DFT results

Calculations on Hg3ZnSe2STe [Cm] with HSE06 hybrid DFT yield a ΔE_f of -0.40 eV/atom.
Calculations on AcTaO4 [#13] with r2SCAN+rVV10 yield a ΔE_f of -3.55 eV/atom.
Calculations on V2ZrPd4Ge2Si2 [#71] with DFT (PBEsol) yield a ΔE_f of -0.59 eV/atom.
With r2SCAN meta-GGA, we obtain for Ag3Ge15O26 [#6] a ΔE_f of -1.56 eV/atom.
With HSEsol, we obtain for Cs16Cu15AuSe16 [C2/m] a ΔE_f of -0.83 eV/atom.
With r2SCAN meta-GGA, we obtain for SrHfTaIr2 [#119] a ΔE_f of -0.67 eV/atom.
With MACE-MPA-0 (machine-learned potential), we obtain for SmIr2Sn2 [I4/mmm] a ΔE_f of -0.44 eV/atom.
With r2SCAN meta-GGA, we obtain for CaScPd [#129] a ΔE_f of -0.57 eV/atom.
With r2SCAN+rVV10, we obtain for C7N2S2F5 [#15] a ΔE_f of -0.46 eV/atom.
With HSE06 hybrid DFT, we obtain for CaMg3Zn [#107] (remark: doubtful: it includes the strain energy of another functional's geometry) a ΔE_f of -0.04 eV/atom.
With r2SCAN meta-GGA, we obtain for half-Heusler ThRhSb a ΔE_f of -1.18 eV/atom.
With r2SCAN+rVV10, we obtain for BaBi3 [C2/m] a ΔE_f of -0.59 eV/atom.